First-principles data

Task: estimate the r2SCAN+rVV10 with HSE06 band edges result for N on Se's site in Ge4TeSe3 (space group R3m) (in the growth that favours it most).
Answer: formation energy with Fermi level at valence band top (charge 0) 2.67 eV and formation energy with Fermi level at valence band top (charge -1) 2.67 eV

Q: What does r2SCAN+U+rVV10 give for Fe(AsF3)2(AsF6)2 (space group P21/c)?
A: The formation energy is -2.3 eV per atom.

Q: What does r2SCAN+U+rVV10 give for Rb3Mn2Br7 (space group I4/mmm)?
A: The magnetic moment is 0.0 μB per atom.

Q: What does SCAN0 give for In12Ga3SiN14 (space group I-4) (remark: doubtful)?
A: The computed widest gap near the Fermi level is 1.010 eV and the computed gap between filled and empty levels is 1.010 eV.

Q: What does GGA-PBEsol give for Sc5Co4Pb (space group P4/mmm) (remark: without LO-TO splitting)?
A: The highest zone-center phonon is 309 cm⁻¹.

Q: What does r²SCAN give for Sc2WFe3 (space group P63/mmc)?
A: The mean Bader basin volume (Sc) is 10.9 Å³, the mean Bader basin volume (W) is 21.7 Å³ and the mean Bader basin volume (Fe) is 16.1 Å³.

Task: estimate the r²SCAN result for BaB2S4 (space group Cc).
Answer: static dielectric constant 9

Q: What does B1WC give for ordered Ga0.625Al0.375Sb0.75As0.25 (space group Cm)?
A: The computed smallest direct gap is 1.158 eV.

Q: What does r²SCAN give for YRh2Zn (space group P4/mmm)?
A: The plasma frequency is 4.84 eV, the rms Fermi velocity is 6.18 ×10⁵ m/s, the resistivity times mean free path is 13.3 ×10⁻¹⁶ Ω m², the lowest plasma frequency is 3.88 eV, the highest plasma frequency is 5.26 eV and the resistivity times mean free path along best axis is 11.7 ×10⁻¹⁶ Ω m².

Task: estimate the r²SCAN result for BaAl(BO3)F2 (space group P-62c).
Answer: strongest infrared line 1288 cm-1, strongest infrared line's intensity 1381 km/mol, total infrared intensity 4774 km/mol and highest polar longitudinal frequency 1384 cm-1

Task: estimate the r2SCAN+D3(BJ) result for Au3BiSe4 (space group I-42m).
Answer: formation energy 0.1 eV per atom

Task: estimate the mBEEF result for YCrSi (space group P4/nmm) (remark: not the ground state; doubtful).
Answer: density of states within about 0.2 eV of the Fermi level 1.108 states/eV per atom